Compound	Space group	System	Functional	Result
B1 NaF	-	n-type carriers	r2SCAN with spin–orbit coupling	Seebeck coefficient at 600 K and a carrier concentration of 1e+18 cm⁻³ -511 uV/K; Seebeck coefficient at 600 K and a carrier concentration of 1e+19 cm⁻³ -315 uV/K; Seebeck coefficient at 600 K and a carrier concentration of 1e+20 cm⁻³ -137 uV/K
HfZr<sub>2</sub>NiCu<sub>2</sub>Al<sub>3</sub>	Amm2	-	DFT-r2SCAN	ε<sub>2</sub> at 0.5 eV excluding the intraband (Drude) term 46; ε<sub>2</sub> at 0.75 eV excluding the intraband (Drude) term 51; ε<sub>2</sub> at 1 eV excluding the intraband (Drude) term 40; ε<sub>2</sub> at 1.25 eV excluding the intraband (Drude) term 36; ε<sub>2</sub> at 1.5 eV excluding the intraband (Drude) term 26; ε<sub>2</sub> at 2 eV excluding the intraband (Drude) term 21
ZnSiAsP	Cc	-	r2SCAN with spin–orbit coupling	undoped electrical conductivity over relaxation time at 900 K 0.0013 ×10¹⁸ per Ω m s
Si<sub>2</sub>BP	I-42d	-	DFT-r2SCAN	electron band mass 0.32 m_e
BiInSe<sub>3</sub>	Cmc2<sub>1</sub>	-	r2SCAN+rVV10	Bi 6s orbital occupancy per atom 1.9; bismuth 6s band centre (filled states only, valence band top at zero) -10.09 eV; Bi 6p orbital occupancy per atom 2.3; In 5s orbital occupancy per atom 1.0; indium 5s band centre (filled states only, valence band top at zero) -5.67 eV; In 5p orbital occupancy per atom 1.6
RbPt2S3	R-3m	-	DFT-r2SCAN	formation energy relative to the convex hull 0.0 meV/atom; cohesive energy (E<sub>coh</sub>) 4.32 eV per atom; ρ 6.47 g cm⁻³; E<sub>form</sub> (SOC) -0.805 eV per atom
Tb<sub>6</sub>Br<sub>7</sub>	C2/m	-	r2SCAN+rVV10	shear modulus G 19.1 GPa; modulus of elasticity in tension 47.7 GPa; Poisson's ratio (μ) 0.25; ρ 6.55 g cm⁻³; bulk modulus B 31.0 GPa; Ranganathan–Ostoja-Starzewski anisotropy index 0.24
Chevrel-phase Mo<sub>3</sub>Se<sub>4</sub>	-	N-on-Se substitution (NSe) (3-fold site), 1/16 substitution	MACE-MPA-0 (machine-learned potential)	substitution energy 1.28 eV